DFT results

According to r2SCAN+U, CuO (C2/c) (temperature: 100) (remark: without scattering by spins) has a lattice thermal conductivity in its best direction at 100 K by the Boltzmann equation in r2SCAN+U of 353.43 W/(m K), a mean lattice thermal conductivity with one isotope of each element at 100 K by the Boltzmann equation in r2SCAN+U of 311.99 W/(m K), a lattice thermal conductivity along a at 100 K by the Boltzmann equation in r2SCAN+U of 347.67 W/(m K), a lattice thermal conductivity along b at 100 K by the Boltzmann equation in r2SCAN+U of 259.62 W/(m K) and a lattice thermal conductivity along c at 100 K by the Boltzmann equation in r2SCAN+U of 174.66 W/(m K).